| Crystal | Symmetry | System | Functional | Result |
|---|---|---|---|---|
| ordered Hf₀.₅Zr₀.₅O₂ | Pc | V_O–Mg_Hf center, an ordered alloy | HSE | complex binding energy for Fermi level in the middle of the gap (positive means attraction) 1.48 eV; complex binding energy for Fermi level at the conduction band minimum (positive means attraction) -0.46 eV |
| bixbyite indium oxide | - | Hᵢ–Hᵢ center | HSE | complex binding energy for (Hᵢ-Hᵢ)•• from Hᵢ• + Hᵢ• (positive means attraction) -0.29 eV |